Computed values

Ir5NiSc6 (Cmmm) / DFT-r2SCAN / magnetic moment: 0.0 μ_B/atom
Fe2NbTaB2 (Amm2) / DFT-r2SCAN / magnetic moment: 0.7 μ_B/atom
Si2CO6 (I41/amd) / r2SCAN+rVV10 / magnetic moment: 0.0 μ_B/atom
InFeSc (I4mm) / BEEF-vdW / magnetic moment: 0.4 μ_B/atom
Hf10Ga3Pb2C6 (P-6m2) / DFT-r2SCAN / magnetic moment: 0.0 μ_B/atom
MnWAs2 (Pmn21) / DFT-r2SCAN / magnetic moment: 0.8 μ_B/atom
Pd8C (Fm-3m) / DFT-r2SCAN / magnetic moment: 0.0 μ_B/atom
VZrO3 (Pnma) / r2SCAN+U / magnetic moment: 0.0 μ_B/atom
zinc chromite (ZnCr2O4) (P1) / r2SCAN+U / magnetic moment: 0.0 μ_B/atom
MnBBiO (Pmc21) / DFT-PBEsol / magnetic moment: 0.0 μ_B/atom
TlNi2S2 (I4/mmm) / DFT-r2SCAN / magnetic moment: 0.0 μ_B/atom
Zr2Nb3CrN6 (P3m1) / DFT (LDA) / magnetic moment: 0.1 μ_B/atom
ZnVZr (Imma) / DFT-r2SCAN / magnetic moment: 0.0 μ_B/atom
CrSn2 (P6222) / optB88-vdW / magnetic moment: 0.8 μ_B/atom
Ti2MoAu (P4/mmm) / DFT-r2SCAN / magnetic moment: 0.0 μ_B/atom
HfTiNi6 (P63/mmc) / DFT-r2SCAN / magnetic moment: 0.0 μ_B/atom